{"compound": "wurtzite-stannite CZGeS", "system": "Bi at the S position (site 1 of 3), substituted fraction x = 1/16", "method": "r2SCAN", "substitution energy [eV]": 2.70}
{"compound": "ScAl2CNO", "space_group": "R-3m", "system": "Ti substituting for Sc (next to 6 C), 1 in 6", "method": "PET-OMat-S (machine-learned potential)", "substitution energy [eV]": 0.31}
{"compound": "VPd2Cu", "space_group": "Fmmm, no. 69", "system": "Cr at the vanadium position, substituted fraction x = 1/8", "method": "SevenNet-0 (machine-learned potential)", "substitution energy [eV]": 0.53}
{"compound": "PtPd2Te4Se2", "space_group": "Cm, no. 8", "system": "S at the Se position (next to 3 Pd), substituted fraction x = 1/6", "method": "LDA", "remark": "doubtful: it includes the strain energy of another functional's geometry", "substitution energy [eV]": -0.06}
{"compound": "γ-VH2", "space_group": "Fm-3m", "system": "W substituting for V, 1 in 16", "method": "TM", "remark": "doubtful: it includes the strain energy of another functional's geometry", "substitution energy [eV]": 1.50}
{"compound": "Zr4SnS8", "space_group": "R-3m", "system": "Ta substituting for Zr (site 1 of 2), 1 in 8", "method": "HSE06", "substitution energy [eV]": 2.36}
{"compound": "half-Heusler TiPtGe", "system": "Se at the Ti position, substituted fraction x = 1/8", "method": "HSE06", "remark": "doubtful: it includes the strain energy of another functional's geometry", "substitution energy [eV]": 3.40}
{"compound": "indium(II) bromide (InBr2)", "space_group": "Pnna, no. 52", "system": "Pb at the In position (4-fold site), substituted fraction x = 1/16", "method": "r2SCAN+SOC", "remark": "doubtful: it includes the strain energy of another functional's geometry", "substitution energy [eV]": 1.61}
{"compound": "wadsleyite (Mg2SiO4)", "space_group": "Imma", "system": "Pb substituting for Si, 1 in 8", "method": "rMS-RPBEl", "remark": "doubtful: it includes the strain energy of another functional's geometry", "substitution energy [eV]": 6.88}
{"compound": "Rb2Ag2SeTe", "space_group": "P-6m2", "system": "Cu substituting for Ag (next to 3 Te), 1 in 8", "method": "AM05", "remark": "doubtful: it includes the strain energy of another functional's geometry", "substitution energy [eV]": 0.28}
{"compound": "Hg3Zn2Te5", "space_group": "C2, no. 5", "system": "Ag at the Hg position (site 2 of 2), substituted fraction x = 1/9", "method": "MACE-MPA-0 (machine-learned potential)", "substitution energy [eV]": -0.02}
{"compound": "SiN2", "space_group": "Pa-3, no. 205", "system": "Cu at the Si position, substituted fraction x = 1/8", "method": "BLYP", "remark": "doubtful: it includes the strain energy of another functional's geometry", "substitution energy [eV]": 5.06}
{"compound": "Au4Sn3", "space_group": "I-43d, no. 220", "system": "Sb at the Sn position, substituted fraction x = 1/12", "method": "TM", "remark": "doubtful: it includes the strain energy of another functional's geometry", "substitution energy [eV]": 0.43}
{"compound": "Zr6VSb2", "space_group": "P31m, no. 157", "system": "Si at the Sb position, substituted fraction x = 1/6", "method": "PBEsol", "substitution energy [eV]": 0.15}
{"compound": "Tl3VSe4", "space_group": "I-43m", "system": "Cl substituting for Se, 1 in 16", "method": "PBEsol", "substitution energy [eV]": -0.35}
{"compound": "Ga2SnBi2", "space_group": "I4/mmm, no. 139", "system": "In at the Sn position, substituted fraction x = 1/5", "method": "LDA", "remark": "doubtful: it includes the strain energy of another functional's geometry", "substitution energy [eV]": -0.09}
{"compound": "Ga2B3P5", "space_group": "Imm2, no. 44", "system": "Sn at the P position (next to 1 B), substituted fraction x = 1/15", "method": "HSE06", "substitution energy [eV]": 2.83}
{"compound": "barium magnesium tetrafluoride (BaMgF4)", "space_group": "Cmcm, no. 63", "system": "Cu at the Mg position, substituted fraction x = 1/4", "method": "PET-OMat-S (machine-learned potential)", "substitution energy [eV]": 5.98}
{"compound": "Ti2GeN", "space_group": "R-3m, no. 166", "system": "Ga at the Ge position, substituted fraction x = 1/7", "method": "HSE06", "substitution energy [eV]": -0.29}
{"compound": "Ta4V2C3", "space_group": "P3m1, no. 156", "system": "Hf at the Ta position (site 3 of 4), substituted fraction x = 1/16", "method": "r2SCAN", "substitution energy [eV]": 0.11}
{"compound": "Pt5NiP", "space_group": "P4/mmm, no. 123", "system": "Cu at the Ni position, substituted fraction x = 1/4", "method": "PBEsol", "remark": "doubtful", "substitution energy [eV]": -0.34}
{"compound": "ZrNiCuAl", "space_group": "P-6m2", "system": "Hf substituting for Zr (8-fold site), 1 in 8", "method": "PET-OMat-S (machine-learned potential)", "substitution energy [eV]": 0.05}
{"compound": "Ti2SiSb3", "space_group": "P-4m2, no. 115", "system": "Bi at the Sb position (9-fold site), substituted fraction x = 1/12", "method": "r2SCAN", "substitution energy [eV]": 0.50}
{"compound": "W2VSnS8", "space_group": "Cm, no. 8", "system": "Ta at the W position (site 1 of 2), substituted fraction x = 1/4", "method": "r2SCAN+rVV10", "remark": "doubtful: it includes the strain energy of another functional's geometry", "substitution energy [eV]": -1.34}